DFT results

crystal	space group	system	method	remark	result
C11H11NO5Zn	No. 4	-	r2SCAN+rVV10	-	electrons per atom (filled shells, N 2p) 3.9; band centre from the valence band top (filled shells, N 2p) -4.91 eV; electrons per atom (filled shells, H 1s) 0.7; band centre from the valence band top (filled shells, H 1s) -5.25 eV; electrons per atom (filled shells, Zn 3d) 9.9; band centre from the valence band top (filled shells, Zn 3d) -4.23 eV
YScPd2	P4/mmm	-	r2SCAN meta-GGA	-	interband ε2 (3 eV) 4.3; interband ε2 (5 eV) 10
W2NCl9	P21/c	-	r2SCAN+rVV10	-	mean Bader basin volume (W) 10.9 Å³; mean Bader basin volume (N) 14.3 Å³; mean Bader basin volume (Cl) 28.8 Å³
F-43m BeSe(110) on P42/mnm TiO2(110)	-	-	r2SCAN+rVV10	-	work of separation 0.205 J/m²; shortest distance across 1.52 Å; interface dipole -0.423 eV
BiBa2As2	No. 65	-	r2SCAN+rVV10	-	resistivity times mean free path along worst axis 37.3 ×10⁻¹⁶ Ω m²
NiTi	P21/m	+2% uniaxial strain along [100]	HSE06 hybrid DFT	without LO-TO splitting	highest zone-center phonon 258 cm-1
Nb2Te2Se	No. 11	-	isotropic Eliashberg theory in PBEsol, with spin-orbit coupling	-	superconducting temperature by isotropic Eliashberg theory, with spin-orbit coupling 1.5 K
AlLu3O6	No. 36	-	r2SCAN meta-GGA	-	bulk modulus 166 GPa